DFT results

## Zn3NiO4 in Cm, #8
r2SCAN+U results
unit-cell volume: 374.7 Å³
number of formula units Z: 4